r2SCAN+D3(BJ)-ATM run on CdAlNO (No. 26) finished: unit cell volume = 101.2 Å³, number of formula units Z = 2
PET-OMat-S (machine-learned potential) run on NbVC (No. 11) finished: unit cell volume (Z = 2) = 76.23 Å³
DFT-r2SCAN run on CsPt₄Ge₃ (No. 63) finished: unit cell volume (Z = 4) = 796.5 Å³
revPBE+D3 run on rock-salt SrS (No. 225) finished: unit cell volume = 213.3 Å³, number of atoms in the cell = 8
PBE+U run on Ca₄Ni₉O₁₇ (No. 5) finished: unit cell volume = 682.8 Å³, number of formula units Z = 2
SevenNet-0 (machine-learned potential) run on Mn₂CrSnS₆ (No. 146) finished: unit cell volume (hexagonal axes) = 557.7 Å³, number of formula units Z = 3
MACE-MPA-0 (machine-learned potential) run on In₂Ga₂PSb₃ (No. 38) finished: unit cell volume = 487.1 Å³, number of formula units Z = 2
DFT-r2SCAN run on Ba₃ScInN₄ (No. 15) finished: unit cell volume (Z = 16) = 3532 Å³, volume per atom = 24.53 Å³